DFT (r2SCAN) run on MnCuZn₂ [Fm3̄m] finished: bulk modulus B_0 = 114 GPa
DFT (r2SCAN) run on Li3Sc3SnGe2 [P-62m] finished: unscreened Drude plasma frequency ħω_p = 1.64 eV, smallest eigenvalue of the unscreened plasma frequency tensor = 1.47 eV, energy of the lowest plasmon mode = 14.78 eV, solar absorptance of an opaque sample = 50 %, visible transmittance T_vis at a film thickness of 10 nm = 20 %, spectral width of the hyperbolic regime = 0.00 eV
DFT-PBEsol run on Ti₄Ni₄In₂BiSb [I4̄] (remark: doubtful) finished: m_e* = 0.72 m0
hybrid DFT (HSE06) run on K2SrCu(NO2)6 [Fmmm], (100) surface, ending in 2 O over SrCuN4O4, from the bulk band edges finished: conduction band minimum below the vacuum level = 3.78 eV
DFT (r2SCAN) run on Sr₂NiPt₃Sn₄ [P4̄m2] finished: lightness in the CIE L*a*b* color space = 81, CIELAB a* = 0.00, colour coordinate b* = 6, chroma C* = 6
r2SCAN+rVV10 run on Eu5Cd2Sb5F [Cmcm] finished: optical reflectivity R at 450 nm = 41 %, optical reflectivity R at 550 nm = 36 %, optical reflectivity R at 633 nm = 33 %, optical reflectivity R at 650 nm = 32 %
hybrid DFT (HSE06) run on BaGa₂O(BO₃)₂ [R32], (011̄2) surface, outermost layer O (out of OB), subsurface B (out of OB) and O, from the bulk band edges finished: E_vac − E_VBM = 8.80 eV
r2SCAN with HSE06 band edges run on barium indium oxide (Ba₂In₂O₅) [Ima2], Ba antisite on the In site (BaIn), crystallographic site 4b, atomic coordinates (0.25, 0.56, 0.03) (remark: further charges may be stable) finished: zero-phonon line for electron capture in charge state 0 = 1.27 eV, reorganisation energy λ for electron capture by a centre of charge 0 = 0.94 eV, avg. phonon energy (e⁻ capture at q = 0) = 44 meV, classical CC-diagram barrier to nonradiative electron trapping by a defect of charge 0 = 0.03 eV
PET-OMat-S (machine-learned potential) run on Ti2TaMoSi4 [Pmm2] finished: formation energy = -0.37 eV/atom
DFT (r2SCAN) run on RbPd(SO₄)₂ [P1̄] finished: opposite-spin valence band edge below the VBM = 0.07 eV, spin splitting between the conduction band edges = 2.18 eV
DFT (r2SCAN) run on LiSr₄B₃N₆ [Im3̄m] finished: shear modulus G = 43 GPa, elastic modulus (E) = 109 GPa
DFT (r2SCAN) run on ZrCo₄Al₈ [I4/mmm] finished: shear modulus G = 102 GPa, elastic modulus (E) = 252 GPa, Poisson's coefficient ν = 0.23, crystal density = 5.12 g cm⁻³, bulk modulus of elasticity = 155 GPa, A^U = 0.20
DFT (r2SCAN) run on Ti₃RuS₆ [R3̄] finished: g(E_F) = 0.52 per eV per atom
r2SCAN+rVV10 run on orthorhombic K₂SO₄(001) grown on hexagonal Si₃N₄(101̄0) finished: W_sep = 1.35 J/m2, shortest nearest-neighbour distance across the interface = 1.83 angstrom, interface dipole (ID) = -3.81 eV
HSE06 + spin-orbit coupling run on SrTe₂ [I4/mcm], conduction-band electrons finished: peak relaxation-time-normalized power factor at room temperature = 45 ×10¹⁰ W/(m K² s), peak relaxation-time-normalized power factor at 600 K = 120 ×10¹⁰ W/(m K² s), peak relaxation-time-normalized power factor at 900 K = 160 ×10¹⁰ W/(m K² s)
DFT (r2SCAN) run on Zr₃Fe₄Ge₂ [P6̄2m] finished: Zr 4d PDOS at E_F (states/eV/Zr atom) = 0.71, Fe 3d PDOS at E_F (states/eV/Fe atom) = 0.84, Ge 4s PDOS at E_F (states/eV/Ge atom) = 0.010, Ge 4p PDOS at E_F (states/eV/Ge atom) = 0.14
DFT-PBEsol run on Cd6S5Se [P-4m2], In substituting for Cd (site 1 of 3), 1 in 12 finished: substitution energy = 0.82 eV
DFT (r2SCAN) run on Y₄Mg₃Bi [R3̄m] finished: 400–700 nm absorption cross section per volume of a sphere in water in the small-particle limit = 19 μm²/μm³, 700–1350 nm absorption cross section per volume of a sphere in water in the small-particle limit = 4.6 μm²/μm³
r2SCAN+rVV10 run on Cs₃Al₂As₃ [P2₁/m] finished: average volume per atom = 31.3 Å³/atom
r2SCAN+rVV10 shifted to the HSE06 gap run on Sn2SiF8 [C2/m] finished: E_onset (direct absorption, α = 1/μm) = 5.42 eV, calculated onset energy in excess of the band gap E_g = 0.09 eV, E_onset (direct absorption, α = 10/μm) = 5.81 eV, direct-transition absorption coefficient α(589 nm) = 0.00 per μm, ideal solar cell efficiency η (thickness L = 0.5 μm, direct absorption) = 0.0 %
hybrid DFT (HSE06) run on C10H11NO2 [P21] finished: calculated band gap = 4.49 eV
r2SCAN+U+rVV10 run on K₃Mn₂Br₂Cl₅ [I4/mmm] finished: m_e* = 2.50 m0
DFT-PBEsol run on NbRuCu [I4mm] finished: softest optical mode frequency at q = 0 (negative if unstable) = 170.1 cm^-1, 300 K lattice-scattering resistivity in the basal plane = 77.16 μΩ cm, c-axis electron-phonon resistivity at room temperature = 57.38 μΩ cm, λ_e-ph = 1.750, electron mean free path at room temperature = 10.48 nm
DFT-PBE run on tetragonal dimanganese antimonide finished: spin magnetic moment μ_S on the manganese atom = 3.36 Bohr magnetons; vs experiment: ordered moment = 3.87 μB (Cu2Sb type, for Mn, M(II) site)
DFT (r2SCAN) run on Sc₅P₄Se [I4/m] finished: n(Sc 3d) per atom summed over filled states = 1.8, occupied Sc 3d band center relative to the Fermi level = -3.24 eV, n(P 3p) per atom summed over filled states = 4.1, occupied P 3p band center relative to the Fermi level = -3.14 eV, n(Se 4p) per atom summed over filled states = 4.7, occupied Se 4p band center relative to the Fermi level = -4.64 eV
r2SCAN+rVV10 run on C11b TaNi₂(110) grown on cubic AlP(110) (remark: this method failed a lab check: work of separation) finished: W_sep = 2.56 J/m2
r2SCAN+rVV10 with HSE06 band edges run on ordered Mg₀.₁₂₅Cd₀.₈₇₅Te [F4̄3m], Te interstitial (Teᵢ), growth conditions most conducive to defect formation finished: formation energy (charge +2, Fermi level at VBM) = 1.31 eV, formation energy (charge +1, Fermi level at VBM) = 1.50 eV, formation energy (charge 0, Fermi level at VBM) = 1.89 eV
DFT (r2SCAN) run on Sr5RhAu2 [C2/c] finished: g(E_F) = 0.57 per eV per atom
hybrid DFT (HSE06) run on LaTaN₂S [P4mm] finished: calculated band gap = 1.62 eV
r2SCAN+U run on ZnNi4O5 [C2/m], (010) surface, ending in ZnNi4O5 over ZnNi4O5 finished: magnetic moment within the atomic spheres of the uppermost Ni atoms = 1.60 Bohr magnetons
r2SCAN+rVV10 run on face-centered cubic Al(111) grown on monoclinic Al₂Ge₂O₇(100) (remark: this method failed a lab check: work of separation) finished: W_sep = 1.47 J/m2
DFT-PBEsol run on ordered Ni₂Si₀.₅Ge₀.₅ [Pmn2₁] finished: average volume per atom = 11.0 Å³/atom